First-principles data

crystal	symmetry	case	method	remark	result
ordered PbS₀.₂₅Se₀.₅Te₀.₂₅	P2/m	(001)-plane biaxial strain: -0.8%	optB88-vdW	-	calculated smallest direct gap 0.394 eV
LiTaIrAl	F4̄3m	(001)-plane biaxial strain: +4.5%	r2SCANh	-	calculated smallest direct gap 1.725 eV
Na₂Hf₂O₅	C2/m	under uniaxial strain of +1.5% in the [100] direction	DD-PBE0	-	calculated smallest direct gap 6.673 eV
CsFeI₃	P6₃/mmc	alternating spin-up and spin-down (0001) planes	HISS	-	calculated smallest direct gap 4.131 eV; largest spin moment on one atom 3.732 μB
Al₆PAs₅	P4̄m2	under 2 GPa pressure	PBEsol	-	calculated smallest direct gap 1.265 eV
SrScAlSe₄	P4/nbm	-	HSE06	-	calculated smallest direct gap 3.535 eV
KAgF₂	Pmma	-	PBEsol	-	calculated smallest direct gap 1.043 eV
C₂₄H₁₂B₂N₄S₄	P1̄	-	vdW-DF3-opt1	-	calculated smallest direct gap 0.606 eV
In₂BP₃	I4̄m2	-	SOGGA	doubtful: the gap is so narrow that the bands may be crossed or inverted	calculated smallest direct gap 0.235 eV
Cu2In2SeSTe2	C2	-	HISS	-	calculated smallest direct gap 1.360 eV; hole mass (harmonic mean over directions) 0.256 m_e
GaAl₂PAs₂	P3m1	+2.4% biaxial strain in (0001), no Poisson relaxation	ωB97X	-	calculated smallest direct gap 6.246 eV; energy relative to the unstrained cell 15.02 meV/atom; mean in-plane stress, positive in tension 4.761 GPa
Pb₂CdS₂Se	P3̄m1	under 1 GPa pressure	r2SCAN	-	calculated smallest direct gap 1.096 eV